DFT results

[r²SCAN] tetragonal TiCo2Rh (space group P4/mmm) (remark: metallic, and in good metals electrons carry most of the heat): bulk-to-shear modulus ratio = 2.57, compressional wave velocity = 5.83 km/s, sound velocity v_T (shear mode) = 2.95 km/s, average sound speed v_avg = 3.31 km/s, Debye temperature = 422 K, minimum lattice thermal conductivity = 1.2 W m-1 K-1
[r²SCAN] tetragonal Ca2Pt3InSi4 (space group P-4m2) (remark: metallic, and in good metals electrons carry most of the heat): bulk-to-shear modulus ratio = 3.06, compressional wave velocity = 4.64 km/s, sound velocity v_T (shear mode) = 2.21 km/s, average sound speed v_avg = 2.49 km/s, Debye temperature = 281 K, minimum lattice thermal conductivity = 0.73 W m-1 K-1
[r²SCAN] triclinic Mg13Ag2 (space group P-1) (remark: metallic, and in good metals electrons carry most of the heat): bulk-to-shear modulus ratio = 2.50, compressional wave velocity = 4.90 km/s, sound velocity v_T (shear mode) = 2.50 km/s, average sound speed v_avg = 2.80 km/s, Debye temperature = 301 K, minimum lattice thermal conductivity = 0.72 W m-1 K-1
[r²SCAN] monoclinic Co2Ni6Ir (space group C2/m) (remark: metallic, and in good metals electrons carry most of the heat): bulk-to-shear modulus ratio = 2.24, compressional wave velocity = 5.76 km/s, sound velocity v_T (shear mode) = 3.05 km/s, average sound speed v_avg = 3.40 km/s, Debye temperature = 454 K, minimum lattice thermal conductivity = 1.3 W m-1 K-1
[r²SCAN] orthorhombic Y2MgIr2 (space group Immm) (remark: metallic, and in good metals electrons carry most of the heat): bulk-to-shear modulus ratio = 2.82, compressional wave velocity = 4.11 km/s, sound velocity v_T (shear mode) = 2.02 km/s, average sound speed v_avg = 2.26 km/s, Debye temperature = 245 K, minimum lattice thermal conductivity = 0.60 W m-1 K-1
[r²SCAN] tetragonal Ti4MnFe (space group P4/mmm) (remark: metallic, and in good metals electrons carry most of the heat): bulk-to-shear modulus ratio = 1.92, compressional wave velocity = 6.21 km/s, sound velocity v_T (shear mode) = 3.44 km/s, average sound speed v_avg = 3.83 km/s, Debye temperature = 465 K, minimum lattice thermal conductivity = 1.2 W m-1 K-1
[r²SCAN] hexagonal Y2O2(CN2) (space group P63/mmc): bulk-to-shear modulus ratio = 4.65, compressional wave velocity = 6.26 km/s, sound velocity v_T (shear mode) = 2.56 km/s, average sound speed v_avg = 2.90 km/s, Debye temperature = 359 K, minimum lattice thermal conductivity = 1.1 W m-1 K-1
[r²SCAN] monoclinic SrY2Si2S8 (space group Cc): bulk-to-shear modulus ratio = 3.10, compressional wave velocity = 4.49 km/s, sound velocity v_T (shear mode) = 2.13 km/s, average sound speed v_avg = 2.40 km/s, Debye temperature = 251 K, minimum lattice thermal conductivity = 0.60 W m-1 K-1
[r²SCAN] rhombohedral NiGaV3Se8 (space group R3m): bulk-to-shear modulus ratio = 1.76, compressional wave velocity = 4.31 km/s, sound velocity v_T (shear mode) = 2.45 km/s, average sound speed v_avg = 2.73 km/s, Debye temperature = 295 K, minimum lattice thermal conductivity = 0.68 W m-1 K-1
[r²SCAN] tetragonal NbAgAu4 (space group P4/mmm) (remark: metallic, and in good metals electrons carry most of the heat): bulk-to-shear modulus ratio = 5.01, compressional wave velocity = 3.48 km/s, sound velocity v_T (shear mode) = 1.38 km/s, average sound speed v_avg = 1.57 km/s, Debye temperature = 180 K, minimum lattice thermal conductivity = 0.52 W m-1 K-1
[r²SCAN] tetragonal Sr8Y (space group I4/mmm) (remark: metallic, and in good metals electrons carry most of the heat): bulk-to-shear modulus ratio = 2.16, compressional wave velocity = 2.82 km/s, sound velocity v_T (shear mode) = 1.51 km/s, average sound speed v_avg = 1.69 km/s, Debye temperature = 134 K, minimum lattice thermal conductivity = 0.23 W m-1 K-1
[r²SCAN] tetragonal Y4Pd3Al16 (space group P4/mmm) (remark: metallic, and in good metals electrons carry most of the heat): bulk-to-shear modulus ratio = 1.51, compressional wave velocity = 6.48 km/s, sound velocity v_T (shear mode) = 3.85 km/s, average sound speed v_avg = 4.26 km/s, Debye temperature = 481 K, minimum lattice thermal conductivity = 1.1 W m-1 K-1
[r²SCAN] Cu2HgSiTeS3 (space group Cm): bulk-to-shear modulus ratio = 2.57, compressional wave velocity = 4.30 km/s, sound velocity v_T (shear mode) = 2.17 km/s, average sound speed v_avg = 2.44 km/s, Debye temperature = 262 K, minimum lattice thermal conductivity = 0.63 W m-1 K-1
[r2SCAN+rVV10] triclinic MgCrO4·5H2O (space group P-1): bulk-to-shear modulus ratio = 2.11, compressional wave velocity = 5.36 km/s, sound velocity v_T (shear mode) = 2.89 km/s, average sound speed v_avg = 3.23 km/s, Debye temperature = 466 K, minimum lattice thermal conductivity = 1.5 W m-1 K-1
[r²SCAN] tetragonal Sc2Bi (space group P4/nmm) (remark: metallic, and in good metals electrons carry most of the heat): bulk-to-shear modulus ratio = 1.68, compressional wave velocity = 4.26 km/s, sound velocity v_T (shear mode) = 2.45 km/s, average sound speed v_avg = 2.72 km/s, Debye temperature = 279 K, minimum lattice thermal conductivity = 0.60 W m-1 K-1
[r²SCAN] cubic La6Sn2CN (space group Fm-3m) (remark: metallic, and in good metals electrons carry most of the heat): bulk-to-shear modulus ratio = 1.60, compressional wave velocity = 4.42 km/s, sound velocity v_T (shear mode) = 2.58 km/s, average sound speed v_avg = 2.86 km/s, Debye temperature = 282 K, minimum lattice thermal conductivity = 0.58 W m-1 K-1
[r²SCAN] triclinic Ge2B2O5 (space group P1): bulk-to-shear modulus ratio = 1.55, compressional wave velocity = 4.95 km/s, sound velocity v_T (shear mode) = 2.91 km/s, average sound speed v_avg = 3.23 km/s, Debye temperature = 417 K, minimum lattice thermal conductivity = 1.1 W m-1 K-1
[r²SCAN] orthorhombic Cu7Ag (space group Cmmm) (remark: metallic, and in good metals electrons carry most of the heat): bulk-to-shear modulus ratio = 3.22, compressional wave velocity = 4.79 km/s, sound velocity v_T (shear mode) = 2.25 km/s, average sound speed v_avg = 2.53 km/s, Debye temperature = 327 K, minimum lattice thermal conductivity = 0.97 W m-1 K-1
[r2SCAN+rVV10] BiAs2S4 (space group P1): bulk-to-shear modulus ratio = 1.99, compressional wave velocity = 2.92 km/s, sound velocity v_T (shear mode) = 1.60 km/s, average sound speed v_avg = 1.78 km/s, Debye temperature = 182 K, minimum lattice thermal conductivity = 0.40 W m-1 K-1
[r²SCAN] orthorhombic ScVCo2Sb2 (space group Pmn21): bulk-to-shear modulus ratio = 1.77, compressional wave velocity = 5.71 km/s, sound velocity v_T (shear mode) = 3.24 km/s, average sound speed v_avg = 3.60 km/s, Debye temperature = 416 K, minimum lattice thermal conductivity = 1.0 W m-1 K-1
[r²SCAN] monoclinic La4NiCu3 (space group Pm) (remark: metallic, and in good metals electrons carry most of the heat): bulk-to-shear modulus ratio = 5.21, compressional wave velocity = 3.08 km/s, sound velocity v_T (shear mode) = 1.20 km/s, average sound speed v_avg = 1.36 km/s, Debye temperature = 140 K, minimum lattice thermal conductivity = 0.37 W m-1 K-1
[r²SCAN] La2ScPd3Ge4 (space group P-4m2) (remark: metallic, and in good metals electrons carry most of the heat): bulk-to-shear modulus ratio = 2.65, compressional wave velocity = 4.54 km/s, sound velocity v_T (shear mode) = 2.27 km/s, average sound speed v_avg = 2.55 km/s, Debye temperature = 278 K, minimum lattice thermal conductivity = 0.68 W m-1 K-1
[r²SCAN] Zr2CuZn (space group P4/mmm) (remark: metallic, and in good metals electrons carry most of the heat): bulk-to-shear modulus ratio = 4.77, compressional wave velocity = 4.57 km/s, sound velocity v_T (shear mode) = 1.85 km/s, average sound speed v_avg = 2.10 km/s, Debye temperature = 239 K, minimum lattice thermal conductivity = 0.67 W m-1 K-1
[r²SCAN] Ni3Ga2 (space group R-3m) (remark: metallic, and in good metals electrons carry most of the heat): bulk-to-shear modulus ratio = 3.11, compressional wave velocity = 5.35 km/s, sound velocity v_T (shear mode) = 2.54 km/s, average sound speed v_avg = 2.85 km/s, Debye temperature = 375 K, minimum lattice thermal conductivity = 1.1 W m-1 K-1
[r²SCAN] Ni2CuGa (space group P4/mmm) (remark: metallic, and in good metals electrons carry most of the heat): bulk-to-shear modulus ratio = 2.32, compressional wave velocity = 5.70 km/s, sound velocity v_T (shear mode) = 2.98 km/s, average sound speed v_avg = 3.33 km/s, Debye temperature = 442 K, minimum lattice thermal conductivity = 1.3 W m-1 K-1
[r2SCAN+U] CaTiMo(PO4)3 (space group R3c): bulk-to-shear modulus ratio = 2.42, compressional wave velocity = 7.78 km/s, sound velocity v_T (shear mode) = 4.02 km/s, average sound speed v_avg = 4.50 km/s, Debye temperature = 565 K, minimum lattice thermal conductivity = 1.6 W m-1 K-1
[r²SCAN] monoclinic Ti8PdSn2 (space group C2/m) (remark: metallic, and in good metals electrons carry most of the heat): bulk-to-shear modulus ratio = 2.51, compressional wave velocity = 5.35 km/s, sound velocity v_T (shear mode) = 2.73 km/s, average sound speed v_avg = 3.05 km/s, Debye temperature = 349 K, minimum lattice thermal conductivity = 0.89 W m-1 K-1
[r²SCAN] hexagonal Tb2Ni12P7 (space group P-6) (remark: metallic, and in good metals electrons carry most of the heat): bulk-to-shear modulus ratio = 2.34, compressional wave velocity = 6.03 km/s, sound velocity v_T (shear mode) = 3.15 km/s, average sound speed v_avg = 3.52 km/s, Debye temperature = 455 K, minimum lattice thermal conductivity = 1.3 W m-1 K-1
[r2SCAN+rVV10] monoclinic C10H12ClNO3 (space group P21): bulk-to-shear modulus ratio = 2.15, compressional wave velocity = 3.96 km/s, sound velocity v_T (shear mode) = 2.12 km/s, average sound speed v_avg = 2.37 km/s, Debye temperature = 338 K, minimum lattice thermal conductivity = 1.0 W m-1 K-1
[r2SCAN+rVV10] tetragonal Cs2YbMgBi2 (space group P-4m2): bulk-to-shear modulus ratio = 2.05, compressional wave velocity = 2.30 km/s, sound velocity v_T (shear mode) = 1.25 km/s, average sound speed v_avg = 1.40 km/s, Debye temperature = 121 K, minimum lattice thermal conductivity = 0.23 W m-1 K-1
[r²SCAN] rhombohedral La2AgAl6Si4 (space group R-3m) (remark: metallic, and in good metals electrons carry most of the heat): bulk-to-shear modulus ratio = 1.76, compressional wave velocity = 5.99 km/s, sound velocity v_T (shear mode) = 3.41 km/s, average sound speed v_avg = 3.79 km/s, Debye temperature = 409 K, minimum lattice thermal conductivity = 0.94 W m-1 K-1
[r²SCAN] monoclinic Ta2Nb3W2 (space group C2/m) (remark: metallic, and in good metals electrons carry most of the heat): bulk-to-shear modulus ratio = 3.86, compressional wave velocity = 4.59 km/s, sound velocity v_T (shear mode) = 2.01 km/s, average sound speed v_avg = 2.27 km/s, Debye temperature = 261 K, minimum lattice thermal conductivity = 0.72 W m-1 K-1